Compound	Space group	Theory	Density of states at the Fermi level with spin-orbit coupling [per eV per atom]
Ca$_2$Pt$_4$CuAs$_3$	P$\bar{4}$m2	r²SCAN	0.43